[r2SCAN+rVV10 with HSE06 band edges] orthorhombic ScAlN2 (010) [wurtzite (10-10)] grown on tetragonal zirconia (001): valence band step from the substrate to the film = 2.39 eV, conduction band step from the substrate to the film = 0.90 eV
[hybrid DFT (HSE06)] α-gallium mononitride, arsenic-gallium pair (As_N–Ga_i): (3+/+) charge transition level above the VBM = 2.00 eV, (3+/+) charge transition level below the CBM = 1.20 eV
[DFT (r2SCAN)] CaHfGeO5 (C2/c), +3% biaxial strain in the (001) plane: V/N = 13.8 Å³/atom
[DD-RSH-CAM] Si2CN4 (Aea2), substitutional tantalum on the carbon site (Ta_C) (remark: further charges may be stable): emission bandwidth at 300 K for hole capture by a center of charge 0 = 1.08 eV
[DFT (r2SCAN)] NbHfP2 (R3m): bulk resistivity at room temperature = 43.1 micro-ohm cm
[hybrid DFT (HSE06)] Cu2Cd0.875Zn0.125GeS4 (Pmn21), random alloy: calculated band gap = 1.69 eV
[r2SCAN+rVV10] MnIn15Te7Se16Br (Cm): theoretical density = 4.92 g/cm³, energy above the lowest-energy combination of other phases = 29 meV per atom, cohesive energy of the solid = 3.23 eV atom⁻¹
[r2SCAN+rVV10] a-In-Ga-Zn-O (cation ratio In:Ga:Zn = 43:40:17) (remark: a learned potential made the glass; this method failed its lab check; its conductivities tend to be low): κAF(300 K) = 0.763 W/(m K), Dth at 300 K = 0.300 mm²/s
[hybrid DFT (HSE06)] CoPd7 (I4/mmm): enthalpy of formation = -0.20 eV atom⁻¹
[r2SCAN shifted to the HSE06 gap] LiH2C5O4 (P-1): refractive index (589 nm, 30° from c) = 1.47, 589 nm refractive index along an indicatrix axis inclined at 24° to b = 1.90, refractive index for 589 nm light polarised at an angle of 41° to the a-axis = 1.92
[DFT (r2SCAN)] Mo2WNbB4 (Amm2): V/N = 10.6 Å³/atom
[DFT (r2SCAN)] SrCaRhP (Amm2): shortest Rh–P bond length = 2.36 angstrom, shortest Ca–P bond length = 2.86 angstrom, shortest Sr–Rh bond length = 2.93 angstrom
[r2SCAN+rVV10] PuCsH2Cl8 (P-1): EFG Vzz (Cs) = -2.02 ×10²¹ V/m², asymmetry parameter η of the Cs EFG tensor = 0.49, magnitude of the Cs quadrupole coupling constant = 0.168 MHz, highest Cs NQR frequency = 0.035 MHz, EFG Vzz (H) = 2.32 ×10²¹ V/m², asymmetry parameter η of the H EFG tensor = 0.01
[r2SCAN+U] CrAlInF6 (C2): shortest Al–F bond length = 1.78 angstrom, shortest Cr–F bond length = 2.00 angstrom, shortest In–F bond length = 2.58 angstrom
[r2SCAN+rVV10] RbCmSe4 (P4/nbm): magnitude of the Cm spin magnetic moment with spin-orbit coupling = 6.63 Bohr magnetons
[DFT (r2SCAN)] YSe2H (Pmn21): magnetic moment per atom = 0.00 Bohr magnetons per atom